{"compound": "Ti3Si", "space_group": "I4/mmm", "method": "r²SCAN", "bare conduction-electron plasma energy E_p [eV]": 3.63, "lowest bare plasma energy over all polarisations [eV]": 3.07, "ħω of the lowest plasmon [eV]": 17.51, "solar-weighted absorptance of an optically thick sample [%]": 41, "visible transmittance T_vis at a film thickness of 10 nm [%]": 21, "hyperbolic window width [eV]": 0.00}
{"compound": "orthoferrite TbFeO₃", "method": "HSE06", "remark": "4f levels left out", "calculated electronic band gap [eV]": 3.64}